At the MACE-MPA-0 (machine-learned potential) level, magnesium sulfide in P6$_{3}$mc, no. 186 shows a conventional cell volume (16 atoms) of 371.6 Å³.